First-principles data

orthorhombic CsFeO<sub>2</sub> was studied in r2SCAN+U, where its energy gain ΔE of the lowest spin order identified, collinear or noncollinear, vs. the candidate's own order equals 0.0 meV per magnetic atom, its stabilisation energy of non-collinear magnetic order at fixed crystal structure equals 0.0 meV per magnetic atom, its noncollinear (NCL) energy gain ΔE vs. the lowest collinear (CL) state equals 0.0 meV per magnetic atom, its noncoplanar stabilization energy relative to the most stable coplanar or collinear spin configuration equals 0.0 meV per magnetic atom, its E<sub>FM</sub> − E<sub>min</sub> (minimum over collinear and non-collinear orders) equals 344 meV per magnetic atom and its net magnetization after relaxing the spin orientations equals 0.00 T.

CaCu<sub>3</sub>O<sub>4</sub> in Pm-3n, No. 223 was studied in r2SCAN+U, where its energy gain ΔE of the lowest spin order identified, collinear or noncollinear, vs. the candidate's own order equals 0.0 meV per magnetic atom, its stabilisation energy of non-collinear magnetic order at fixed crystal structure equals 1.1 meV per magnetic atom, its noncollinear (NCL) energy gain ΔE vs. the lowest collinear (CL) state equals 0.0 meV per magnetic atom, its noncoplanar stabilization energy relative to the most stable coplanar or collinear spin configuration equals 0.0 meV per magnetic atom, its E<sub>FM</sub> − E<sub>min</sub> (minimum over collinear and non-collinear orders) equals 74 meV per magnetic atom and its net magnetization after relaxing the spin orientations equals 0.00 T.

Al<sub>3</sub>O<sub>24</sub>Ru<sub>4</sub>ScSr<sub>8</sub> in Pm-3m, No. 221 was studied in r2SCAN meta-GGA, where its energy gain ΔE of the lowest spin order identified, collinear or noncollinear, vs. the candidate's own order equals 9.3 meV per magnetic atom, its stabilisation energy of non-collinear magnetic order at fixed crystal structure equals 5.3 meV per magnetic atom, its angle between the nearest non-collinear spins equals 111 °, its noncollinear (NCL) energy gain ΔE vs. the lowest collinear (CL) state equals 5.3 meV per magnetic atom, its noncoplanar stabilization energy relative to the most stable coplanar or collinear spin configuration equals 1.5 meV per magnetic atom and its E<sub>FM</sub> − E<sub>min</sub> (minimum over collinear and non-collinear orders) equals 91 meV per magnetic atom.